First-principles data

Ni6Pd8In (Fmmm), u: 7.0, double counting: fixed, kelvin: 600 by PBEsol+DMFT at 600 K with U = 7 eV and a fixed double counting -> magnetic ions' share of the states at the poorer edge of the gap by DMFT, taken as 0 if there is no gap or a wide band sets it 0.00 %